Crystal  Space group  Method  Result
La6SiBi2Te3  No. 12  r2SCAN+rVV10  (ρλ)_max (worst transport axis) 33.2 ×10⁻¹⁶ Ω m²
NbV2W3Mo6  Cmmm  r2SCAN  (ρλ)_max (worst transport axis) 11.4 ×10⁻¹⁶ Ω m²
Zn2Ga5Al4  P-1  r2SCAN  (ρλ)_max (worst transport axis) 7.48 ×10⁻¹⁶ Ω m²
In15GaBi4  No. 123  r2SCAN+rVV10  (ρλ)_max (worst transport axis) 13.6 ×10⁻¹⁶ Ω m²
Cu3SbTe4  No. 31  r2SCAN+rVV10  (ρλ)_max (worst transport axis) 72.3 ×10⁻¹⁶ Ω m²
Ca3Ag2Ga4  No. 12  r2SCAN  (ρλ)_max (worst transport axis) 36.7 ×10⁻¹⁶ Ω m²
TaNb2Mo  No. 139  r2SCAN  (ρλ)_max (worst transport axis) 6.78 ×10⁻¹⁶ Ω m²
La7BiBr12  No. 166  r2SCAN+rVV10  (ρλ)_max (worst transport axis) 58.3 ×10⁻¹⁶ Ω m²
Ta4GeSi  No. 124  r2SCAN  (ρλ)_max (worst transport axis) 19.3 ×10⁻¹⁶ Ω m²
Ba5In2Al3Sn  No. 187  r2SCAN  (ρλ)_max (worst transport axis) 60.5 ×10⁻¹⁶ Ω m²
Mg2Rh9Ir  No. 123  r2SCAN  (ρλ)_max (worst transport axis) 14.1 ×10⁻¹⁶ Ω m²
YMn9Si2  No. 141  r2SCAN  (ρλ)_max (worst transport axis) 33.6 ×10⁻¹⁶ Ω m²; current spin polarisation P 10 %